Calculated properties

Ag$_{4}$PdF$_{5}$ (silver palladium fluoride) [No. 87] / r2SCAN meta-GGA / electrons per atom (filled shells, Ag 4d) 9.9 / band centre from the Fermi level (filled shells, Ag 4d) -2.73 eV / electrons per atom (filled shells, Pd 4d) 8.3 / band centre from the Fermi level (filled shells, Pd 4d) -2.16 eV / electrons per atom (filled shells, F 2p) 5.7 / band centre from the Fermi level (filled shells, F 2p) -4.58 eV
NaScGe2O6 [C2/c] / r2SCAN meta-GGA / electrons per atom (filled shells, O 2p) 5.0 / band centre from the valence band top (filled shells, O 2p) -1.94 eV
Gd3Co [Pnma] / r2SCAN meta-GGA / electrons per atom (filled shells, Gd 5d) 2.2 / band centre from the Fermi level (filled shells, Gd 5d) -1.41 eV / electrons per atom (filled shells, Gd 4f) 7.0 / band centre from the Fermi level (filled shells, Gd 4f) -5.30 eV / electrons per atom (filled shells, Co 3d) 7.9 / band centre from the Fermi level (filled shells, Co 3d) -1.84 eV
V4SnGeN2 [P-6m2] / r2SCAN meta-GGA / electrons per atom (filled shells, Ge 4s) 1.5 / band centre from the Fermi level (filled shells, Ge 4s) -9.04 eV / electrons per atom (filled shells, Ge 4p) 2.9 / band centre from the Fermi level (filled shells, Ge 4p) -3.59 eV / electrons per atom (filled shells, N 2p) 4.2 / band centre from the Fermi level (filled shells, N 2p) -6.10 eV
PbV$_{6}$O$_{11}$ (lead vanadium oxide) [No. 12] / r2SCAN+U / electrons per atom (filled shells, O 2p) 5.0 / band centre from the Fermi level (filled shells, O 2p) -4.76 eV
Sr2ZnO2IBr [I4mm] / r2SCAN+rVV10 / electrons per atom (filled shells, Br 4p) 5.7 / band centre from the valence band top (filled shells, Br 4p) -3.59 eV
Sr5Al5Si [P-6m2] / r2SCAN meta-GGA / electrons per atom (filled shells, Al 3p) 2.6 / band centre from the Fermi level (filled shells, Al 3p) -2.29 eV / electrons per atom (filled shells, Si 3p) 4.1 / band centre from the Fermi level (filled shells, Si 3p) -1.11 eV
LiZrSe$_{2}$ (lithium zirconium selenide) [No. 164] / r2SCAN meta-GGA / electrons per atom (filled shells, Zr 4d) 2.9 / electrons per atom (filled shells, Se 4p) 4.8 / band centre from the Fermi level (filled shells, Se 4p) -4.15 eV
TiMnRu2 [P4/mmm] / r2SCAN meta-GGA / electrons per atom (filled shells, Ti 3d) 2.8 / band centre from the Fermi level (filled shells, Ti 3d) -2.50 eV / electrons per atom (filled shells, Mn 3d) 5.5 / band centre from the Fermi level (filled shells, Mn 3d) -2.75 eV / electrons per atom (filled shells, Ru 4d) 7.5 / band centre from the Fermi level (filled shells, Ru 4d) -2.54 eV
Ta$_{6}$Mo$_{5}$Pt intermetallic [No. 71] / r2SCAN meta-GGA / electrons per atom (filled shells, Ta 5d) 3.8 / band centre from the Fermi level (filled shells, Ta 5d) -2.42 eV / electrons per atom (filled shells, Mo 4d) 5.4 / band centre from the Fermi level (filled shells, Mo 4d) -2.18 eV / electrons per atom (filled shells, Pt 5d) 8.7 / band centre from the Fermi level (filled shells, Pt 5d) -4.66 eV
La3Co4Ge4 [I-43m] / r2SCAN meta-GGA / electrons per atom (filled shells, La 5d) 2.3 / band centre from the Fermi level (filled shells, La 5d) -2.69 eV / electrons per atom (filled shells, La 4f) 0.2 / band centre from the Fermi level (filled shells, La 4f) -1.65 eV / electrons per atom (filled shells, Co 3d) 7.9 / band centre from the Fermi level (filled shells, Co 3d) -1.90 eV
BaSrHfZrO6 [P21] / r2SCAN meta-GGA / electrons per atom (filled shells, Ba 5p) 5.9 / band centre from the valence band top (filled shells, Ba 5p) -10.35 eV / electrons per atom (filled shells, Hf 5d) 1.8 / band centre from the valence band top (filled shells, Hf 5d) -2.68 eV / electrons per atom (filled shells, Zr 4d) 1.8 / band centre from the valence band top (filled shells, Zr 4d) -2.70 eV